First-principles data

| Compound | Space group | Theory | Result |
|---|---|---|---|
| Au3Zn | Pmmn | r2SCAN | volume of the unit cell (8 atoms) 133.2 Å³; volume per atom 16.65 Å³ |
| La2RhPtGa6 | Amm2 | HISS | volume of the unit cell (20 atoms) 396.8 Å³ |